First-principles data

trigonal ordered Sn₀.₂₅Si₀.₇₅ in P3m1 was studied in PET-MAD-S 1.6 (machine-learned potential), where its volume of the unit cell equals 188.6 Å³, its number of atoms in the cell equals 8 and its volume per atom equals 23.58 Å³.
Within SevenNet-l3i5+D3(BJ) (machine-learned potential), triclinic Re₃Se₄Cl in P1̄ is found to have a volume of the unit cell of 345.3 Å³ and a number of formula units Z of 2.
cubic Mg₃CdSe₄ in P4̄3m was studied in DFT-PBEsol, where its volume of the unit cell equals 213.1 Å³ and its number of formula units Z equals 1.
Within PET-OMat-S (machine-learned potential), tetragonal Nb₂Co₃ in I4/mmm is found to have a volume of the unit cell of 137.8 Å³ and a number of atoms in the cell of 10.
hexagonal ScTlS₂ in P6₃/mmc was studied in DFT-r2SCAN, where its volume of the unit cell (Z = 2) equals 186.0 Å³ and its volume per atom equals 23.25 Å³.
ThB6 in Pm-3m was studied in DFT-r2SCAN, where its volume of the unit cell equals 69.23 Å³ and its number of formula units Z equals 1.
Al2Ga2TiO8 in C2/m was studied in DFT-PBEsol, where its volume of the unit cell (26 atoms) equals 280.8 Å³.
Within PET-OMAD-S (machine-learned potential), B2 TiOs is found to have a volume of the unit cell of 28.67 Å³ and a number of formula units Z of 1.
Within DFT-HSE06, rhombohedral In₄AlPSb₄ in R3m is found to have a volume of the unit cell (hexagonal axes, 30 atoms) of 958.6 Å³.
rhombohedral NbMo in R3̄m was studied in PET-OMat-S (machine-learned potential), where its volume of the unit cell (hexagonal axes, 6 atoms) equals 101.5 Å³ and its volume per atom equals 16.92 Å³.
tetragonal PtTiS₄ in P4₁22 was studied in r²SCAN+rVV10, where its volume of the unit cell equals 466.1 Å³ and its number of atoms in the cell equals 24.
Within SevenNet-l3i5 (machine-learned potential), ordered Hf₀.₅Zr₀.₅O₂ in P4̄m2 is found to have a volume of the unit cell of 69.07 Å³ and a number of atoms in the cell of 6.
Within PBEsol+D3, monoclinic Cu₂HgIn₂Se₅ in Cm is found to have a volume of the unit cell (20 atoms) of 489.6 Å³.
Ti4CoCu3 in P4mm was studied in r²SCAN-L, where its volume of the unit cell (Z = 1) equals 111.9 Å³.
Within r²SCAN+U, Ca2MgV4Si8O22F2 in C2/m is found to have a volume of the unit cell (78 atoms) of 929.8 Å³.
Within DFT-r2SCAN, tetragonal Rh₅AgSn₂ in I4₁/amd is found to have a volume of the unit cell (32 atoms) of 497.3 Å³ and a volume per atom of 15.54 Å³.